DFT-r2SCAN gives RbCeNbO5 in C2/c an energy difference between the first and second conduction bands of 0.00 eV, a m_h of 1.7 m_0, a hole DOS mass m_dh of 5.2 m_0, a hole effective density of states (Nv) at room temperature of 2.9e+20 cm^-3 and a VB1–VB2 splitting of 0.55 eV.